Computed values

Ir2LaPSn [P4/nmm, no. 129], (001)-oriented surface, La-terminated, with Ir beneath and, on the other side, Sn-terminated, with 2 Ir beneath by r2SCAN → mean specific surface energy 1.37 J/m^2, mean tensile surface stress averaged over in-plane directions 0.8 N/m